Computed values

1. Ba1 Ga2 O4 in Ama2: r²SCAN electrons per atom (filled shells, O 2p) 5.1, band centre from the valence band top (filled shells, O 2p) -1.54 eV
2. Br6 Ge1 In1 Sc1 in P312: r2SCAN+rVV10 electrons per atom (filled shells, Ge 4p) 1.6, electrons per atom (filled shells, Br 4p) 5.3, band centre from the valence band top (filled shells, Br 4p) -2.77 eV
3. double perovskite Sr$_{2}$NdBiO$_{6}$: r²SCAN electrons per atom (filled shells, Nd 5d) 1.3, band centre from the valence band top (filled shells, Nd 5d) -1.90 eV, electrons per atom (filled shells, Bi 6s) 1.0, band centre from the valence band top (filled shells, Bi 6s) -7.95 eV, electrons per atom (filled shells, Bi 6p) 1.1, band centre from the valence band top (filled shells, Bi 6p) -3.33 eV
4. HfZrRh in P4/nmm: r²SCAN electrons per atom (filled shells, Hf 5d) 3.0, band centre from the Fermi level (filled shells, Hf 5d) -1.98 eV, electrons per atom (filled shells, Zr 4d) 3.0, band centre from the Fermi level (filled shells, Zr 4d) -1.87 eV, electrons per atom (filled shells, Rh 4d) 8.3, band centre from the Fermi level (filled shells, Rh 4d) -3.10 eV
5. Ag1 Ga2 Mg1 Zn1 in Cmcm: r²SCAN electrons per atom (filled shells, Ga 4p) 2.7, band centre from the Fermi level (filled shells, Ga 4p) -3.74 eV
6. F5 Nb2 in Im$\bar{3}$m: r²SCAN electrons per atom (filled shells, Nb 4d) 3.2, band centre from the valence band top (filled shells, Nb 4d) -3.75 eV, electrons per atom (filled shells, F 2p) 5.5, band centre from the valence band top (filled shells, F 2p) -6.98 eV
7. PrAuPb in P63/mmc: r²SCAN electrons per atom (filled shells, Pr 5d) 2.1, band centre from the Fermi level (filled shells, Pr 5d) -2.33 eV, electrons per atom (filled shells, Au 5d) 9.6, band centre from the Fermi level (filled shells, Au 5d) -4.87 eV, electrons per atom (filled shells, Pb 6s) 1.5, band centre from the Fermi level (filled shells, Pb 6s) -9.16 eV
8. Ga1 Pt4 Sn3 Y2 in P$\bar{4}$m2: r²SCAN electrons per atom (filled shells, Ga 4p) 2.3, band centre from the Fermi level (filled shells, Ga 4p) -3.58 eV, electrons per atom (filled shells, Sn 5s) 1.3, band centre from the Fermi level (filled shells, Sn 5s) -8.39 eV, electrons per atom (filled shells, Sn 5p) 2.8, band centre from the Fermi level (filled shells, Sn 5p) -3.77 eV